Computed values

1. MgZnTe2 [R3m, rhombohedral]: r²SCAN and r²SCAN+rVV10 (remark: signs depend on the cell's orientation) electronic contribution to the electro-optic coefficient r33 -2.78 pm/V, electronic contribution to the electro-optic coefficient r22 2.60 pm/V, electronic contribution to the electro-optic coefficient r13 1.52 pm/V, electronic contribution to the electro-optic coefficient r51 1.58 pm/V
2. BaTa2Se6 [P-31m, trigonal]: r²SCAN+rVV10 magnitude of the Ta quadrupole coupling constant 943 MHz, highest-frequency Ta NQR line 202 MHz, Se-site Vzz -2.42 ×10²¹ V/m², quadrupole asymmetry parameter for selenium 0.26
3. MoCr5 [Cmmm, orthorhombic]: PBEsol mean density of states in a window of roughly ±0.4 eV centred on EF 0.792 states/eV per atom
4. CsMnAs [P4/nmm]: r²SCAN+rVV10 max. phonon frequency 230 1/cm, maximum ωLO(Γ) 230 1/cm, centroid of the phonon DOS 124 1/cm, Debye temperature from the first moment of the phonon density of states 237 K, maximum phonon gap 0 1/cm, ZPE 23.0 meV atom⁻¹
5. Na5BaTaP4 [Cc]: r²SCAN+rVV10 energy above the hull (EAH) 21 meV atom⁻¹, cohesive energy per atom 3.50 eV/atom, ρ_calc 3.27 g/cm^3, formation energy E_f calculated with spin–orbit coupling (SOC) -0.732 eV/atom
6. Ba3In2(PO4)4 [P21/c], electrons: HSE06+SOC Seebeck coefficient S at T = 600 K and doping concentration 1e+18 cm⁻³ -495 μV/K, Seebeck coefficient S at T = 600 K and doping concentration 1e+19 cm⁻³ -299 μV/K, Seebeck coefficient S at T = 600 K and doping concentration 1e+20 cm⁻³ -126 μV/K
7. Zn2TeS [Cm, monoclinic]: r2SCAN magnetization M 0.00 Bohr magnetons per atom
8. Rb3Ce3CrSe8 [R-3m, rhombohedral]: r²SCAN+rVV10 Cr–Se nearest-neighbor distance 2.65 Å, Ce–Se nearest-neighbor distance 2.92 Å, Rb–Se nearest-neighbor distance 3.39 Å
9. ZnC2S2O6F6 [R-3]: r²SCAN+rVV10 max. phonon frequency 1312 1/cm, maximum ωLO(Γ) 1311 1/cm, centroid of the phonon DOS 519 1/cm, Debye temperature from the first moment of the phonon density of states 995 K, maximum phonon gap 241 1/cm, ZPE 96.4 meV atom⁻¹
10. C14H13N3OS [P-1, triclinic]: r²SCAN+rVV10 elastic stiffness constant C11 20.5 GPa, elastic stiffness constant C12 12.6 GPa, elastic stiffness constant C13 8.5 GPa, elastic stiffness constant C22 18.1 GPa, elastic stiffness constant C23 8.5 GPa, elastic stiffness constant C33 23.8 GPa
11. Rb2NaMgCl5 [Cmc2_1, orthorhombic]: r²SCAN+rVV10 energy separation between the two highest valence bands 0.00 eV
12. Fe2Ir4GaAl [P4/mmm]: r2SCAN magnetic moment on the iridium atom 0.57 μ_B
13. dibismuth tetroxide [C2/c, monoclinic]: r2SCAN percent change in lattice parameter a per 1% change in volume 0.22, Δb/b (%) per 1% ΔV/V 0.12, Δc/c0 in percent at a ΔV/V0 of 1% 0.45
14. Ac2Si2O7 [Pnma, orthorhombic], temperature: 300: Boltzmann equation in r²SCAN avg. lattice thermal conductivity (LTC) at 300 K with the r2SCAN meta-GGA 1.03 W/m·K, lowest directional κL at 300 K (r2SCAN, phonon BTE) 0.72 W/m·K, κph anisotropy ratio (max/min, 300 K, r2SCAN-BTE) 1.68, mean relative spectral width of the phonon modes at 300 K from Boltzmann transport theory at the r²SCAN level 6.53 %, off-diagonal fraction κOD/κL at 300 K (BTE, r2SCAN) 38.72 %
15. Al2SbP [I-42d]: WC calculated bandgap energy 0.68 eV
16. LiBe2AlGe4S8Cl8 [P1, triclinic]: r2SCAN bulk modulus B0 16 GPa